| compound | symmetry | theory | result |
|---|---|---|---|
| tolbachite (CuCl2) | C2/m | DFT (LDA) | cell volume V 115.4 Å³; number of atoms in the cell 6 |
| Zn2GeSiN4 | No. 121 | PET-OMat-S (machine-learned potential) | cell volume V 176.8 Å³; number of formula units Z 2; volume per atom 11.05 Å³ |
| ordered Sr0.75Ca0.25O3 | No. 5 | DFT (r2SCAN) | cell volume V 441.6 Å³; number of atoms in the cell 32 |
| AgVO3 | No. 148 | DFT (r2SCAN) | cell volume V (hexagonal axes) 356.0 Å³; number of formula units Z 6 |